DFT results

Task: estimate the r2SCAN with HSE06 band edges result for V<sub>La</sub> in LaGeBO<sub>5</sub> (P3<sub>1</sub>) (remark: further charges may be stable).
Answer: zero phonon line (electron capture at charge -2) 3.98 eV, relaxation energy (electron capture at charge -2) 1.63 eV, mean phonon energy (electron capture at charge -2) 103 meV, lower bound on the Huang Rhys factor (electron capture at charge -2) 15.8, classical barrier to nonradiative capture (electron capture at charge -2) 0.85 eV and emission peak if radiative (electron capture at charge -2) 2.35 eV

Q: What does r2SCAN+rVV10 with HSE06 band edges give for Al<sub>Hf</sub> in HfI<sub>4</sub> (C2/c)?
A: The zero phonon line (electron capture at charge 0) is 1.99 eV, the relaxation energy (electron capture at charge 0) is 0.84 eV, the mean phonon energy (electron capture at charge 0) is 18 meV, the lower bound on the Huang Rhys factor (electron capture at charge 0) is 47.9, the classical barrier to nonradiative capture (electron capture at charge 0) is 0.39 eV and the emission peak if radiative (electron capture at charge 0) is 1.14 eV.

Q: What does r2SCAN+rVV10 with HSE06 band edges give for Dy<sub>Rb</sub> in RbDyS<sub>2</sub> (R-3m) (remark: further charges may be stable)?
A: The zero phonon line (hole capture at charge +1) is 2.69 eV.

Q: What does r2SCAN with HSE06 band edges give for O<sub>P</sub> in Sr<sub>3</sub>P<sub>14</sub> (P2<sub>1</sub>/c) (4e site (0.25, 0.0, 0.68))?
A: The zero phonon line (hole capture at charge 0) is 1.53 eV, the relaxation energy (hole capture at charge 0) is 1.01 eV, the mean phonon energy (hole capture at charge 0) is 15 meV, the lower bound on the Huang Rhys factor (hole capture at charge 0) is 66.7 and the classical barrier to nonradiative capture (hole capture at charge 0) is 0.07 eV.

Task: estimate the r2SCAN with HSE06 band edges result for F<sub>O</sub> in monoclinic AlNbO<sub>4</sub> (on the 4i (0.14, 0, 0.03) site).
Answer: zero phonon line (hole capture at charge 0) 4.01 eV, relaxation energy (hole capture at charge 0) 0.64 eV, mean phonon energy (hole capture at charge 0) 98 meV, lower bound on the Huang Rhys factor (hole capture at charge 0) 6.5, classical barrier to nonradiative capture (hole capture at charge 0) 4.39 eV and emission peak if radiative (hole capture at charge 0) 3.36 eV

Q: What does r2SCAN with HSE06 band edges give for Li<sub>i</sub> in Zn<sub>3</sub>O(SO<sub>4</sub>)<sub>2</sub> (P2<sub>1</sub>/m) (remark: further charges may be stable)?
A: The zero phonon line (hole capture at charge 0) is 5.08 eV, the relaxation energy (hole capture at charge 0) is 2.41 eV, the mean phonon energy (hole capture at charge 0) is 47 meV, the lower bound on the Huang Rhys factor (hole capture at charge 0) is 50.9, the classical barrier to nonradiative capture (hole capture at charge 0) is 0.74 eV and the emission peak if radiative (hole capture at charge 0) is 2.67 eV.

Task: estimate the r2SCAN+rVV10 with HSE06 band edges result for S vacancy in W3MoS8 (P-6m2) (site 2h at 1/3 2/3 0.44).
Answer: zero phonon line (hole capture at charge -1) 0.89 eV, relaxation energy (hole capture at charge -1) 0.06 eV, emission peak if radiative (hole capture at charge -1) 0.83 eV and emission width at 300 K (hole capture at charge -1) 0.13 eV

Q: What does r2SCAN with HSE06 band edges give for Zr<sub>Lu</sub> in orthorhombic LaLuO<sub>3</sub> (remark: further charges may be stable)?
A: The zero phonon line (hole capture at charge 0) is 5.10 eV, the relaxation energy (hole capture at charge 0) is 0.89 eV, the mean phonon energy (hole capture at charge 0) is 64 meV, the lower bound on the Huang Rhys factor (hole capture at charge 0) is 14.0, the classical barrier to nonradiative capture (hole capture at charge 0) is 4.99 eV and the emission peak if radiative (hole capture at charge 0) is 4.21 eV.